Formula & Symmetry & Case & Functional & Remark & Result \\
\hline
NpRb$_{2}$Br$_{2}$Cl$_{4}$ & I4/mmm & - & r2SCAN+U & - & sizes of spin moments (with spin-orbit coupling, Np) 2.74 μB \\
Ru & - & +3% axial strain along [11$\bar{2}$0] at fixed cross-section & DFT (PBEsol) & without LO-TO splitting & top optical phonon 254 cm-1 \\